Within PBEsol, triclinic CdHgMg4Se6 [P1, #1] is found to have a formation energy per atom of -0.9 eV per atom. rhombohedral HgS2Sr [R-3m, #166] was studied in HSE06, where its theoretical VBM–CBM gap equals 3.2 eV.